compound  space group  case  functional  electron–hole binding energy of the lowest direct excitonic state [eV]  BSE refractive index at 589 nm  experiment
CO2-III  Cmce  -2.4% uniaxial strain along [100]  HSE06+BSE  4.893  1.506  unstrained CO2 (solid, Pa-3): refractive index 1.41 (at 589 nm)